Calculated properties

According to r2SCAN meta-GGA, MnScZrS4 (space group Imma) has an average potential for lithium uptake down to 0.05 V of 0.74 V, a Li storage capacity down to 0.05 V of 671 mAh/g and a relative volume change upon reaction with lithium down to 0.05 V of 65 %.